{"formula": "Sr₃Ga₂O₆", "sg": "No. 15", "xc": "DFT (r2SCAN)", "density [g/cm³]": 3.84, "energy above competing phases [meV/atom]": 183, "cohesive energy [eV/atom]": 5.04}
{"formula": "Ba2YTaO6", "sg": "Fm-3m", "case": "electrons", "xc": "r²SCAN+SOC", "Seebeck coefficient at 600 K (doping 1e+18 per cm³) [μV/K]": -675, "Seebeck coefficient at 600 K (doping 1e+19 per cm³) [μV/K]": -478, "Seebeck coefficient at 600 K (doping 1e+20 per cm³) [μV/K]": -287, "Seebeck coefficient at 600 K (doping 1e+21 per cm³) [μV/K]": -126}
{"formula": "amorphous Si44Ge22S34", "xc": "r²SCAN+rVV10", "remark": "a learned potential made the glass; its conductivities tend to be high", "Cahill-Pohl minimum thermal conductivity at 300 K [W/(m K)]": 0.71, "Cahill-Pohl minimum thermal conductivity at high temperature [W/(m K)]": 0.77, "longitudinal speed of sound [km/s]": 5.06, "transverse speed of sound [km/s]": 2.98}
{"formula": "PdNb₂O₆", "sg": "No. 15", "case": "at 600 K", "xc": "DFT (r2SCAN)", "median free path (heat carriers) [nm]": 13, "median speed (heat carriers) [km/s]": 2.9, "median lifetime (heat carriers) [ps]": 4.1}
{"formula": "ZnRhSnS₄", "sg": "No. 74", "xc": "DFT (r2SCAN)", "field gradient Vzz (Zn) [×10²¹ V/m²]": -2.38, "field gradient's asymmetry (Zn)": 0.70, "quadrupole coupling size (Zn) [MHz]": 7.03, "highest NQR line (Zn) [MHz]": 1.96, "field gradient Vzz (Rh) [×10²¹ V/m²]": 4.03, "field gradient's asymmetry (Rh)": 0.51}
{"formula": "zircon-type lutetium orthovanadate", "sg": "No. 141", "xc": "HSEsol", "energy of formation [eV per atom]": -3.17}
{"formula": "titanium", "sg": "No. 191", "case": "+1.5% uniaxial strain along [0001]", "xc": "HSEsol", "density of states within about 0.2 eV of the Fermi level [states/eV per atom]": 0.490, "mean Fermi velocity [10⁵ m/s]": 2.369, "energy relative to the unstrained cell [meV/atom]": 3.698, "uniaxial stress, positive in tension [GPa]": 4.271}
{"formula": "Zr2PdSi2", "sg": "P4/mbm", "xc": "DFT (r2SCAN)", "calculated band gap [eV]": 0.00}
{"formula": "HfSiSe", "sg": "P4/nmm", "case": "electrons", "xc": "r²SCAN+SOC", "remark": "The undoped crystal's own electrons and holes change the coefficient by 10 μV/K or more up to 10²¹ per cm³ at 300 K, up to 10²¹ at 600 K and up to 10²¹ at 900 K, and the second set's often at heavier doping and lower temperature too. Those values hang on the overlap, and on giving electrons and holes the same relaxation time. r2SCAN can close a real gap. HSE06 gives these bands no gap", "Seebeck coefficient at 300 K (doping 1e+18 per cm³) [μV/K]": -4, "Seebeck coefficient at 300 K (doping 1e+19 per cm³) [μV/K]": -4, "Seebeck coefficient at 300 K (doping 1e+20 per cm³) [μV/K]": -3}
{"formula": "Sc2Ga2AlN5", "sg": "R3m", "xc": "DFT (r2SCAN)", "calculated band gap [eV]": 2.90}
{"formula": "interstitial O at the Ge/Si(001) interface", "case": "1.69×10¹⁴ per cm²", "xc": "hybrid DFT (HSE06)", "remark": "a nearly equal site gives another shift", "segregation energy (from the interior of Si) [eV]": -0.06, "segregation energy (from the interior of Ge) [eV]": -1.68, "partition energy (inside Ge less inside Si) [eV]": 1.63, "shift of the band offsets (Ge less Si) [eV]": 0.06}
{"formula": "gadolinium chloride", "sg": "No. 63", "xc": "hybrid DFT (HSE06)", "calculated least direct gap [eV]": 4.73}